Q: What does r2SCAN give for CuAsO2 [C2]?
A: The electron Fröhlich parameter αe is 2.03, the binding energy of the electron polaron is 128 meV, the polaron mass for electrons is 2.9 m₀, the hole Fröhlich coupling constant is 1.74, the h⁺ polaron binding energy is 111 meV and the hole effective mass including the polaron correction is 2.0 m₀.